compound & space group & method & result \\
\hline
trigonal Cd6Se2STe3 & P31m, No. 157 & DFT (PBEsol) & unit cell volume (Z = 1) 365.3 Å³ \\
Nb6Zr2VCr3 & Cmmm & HSE06 hybrid DFT & unit cell volume (24 atoms) 400.1 Å³ \\
triclinic Ba3PtO4 & P-1, No. 2 & r2SCAN meta-GGA & unit cell volume 596.5 Å³; number of formula units Z 4 \\
ω-Ta & P6/mmm & PW91 & unit cell volume 55.64 Å³; number of atoms in the cell 3 \\
orthorhombic C10H14N4O4S & Fdd2, No. 43 & r2SCAN+rVV10 & unit cell volume (264 atoms) 2484 Å³ \\
orthorhombic BaSrMgP2 & Cmc21, No. 36 & r2SCAN+rVV10 & unit cell volume (20 atoms) 564.8 Å³ \\
LiInO2 & I41/amd & BLYP & unit cell volume (Z = 4) 194.2 Å³ \\
NbMo2O6 & P42/mnm & r2SCAN meta-GGA & unit cell volume 207.0 Å³; number of atoms in the cell 18 \\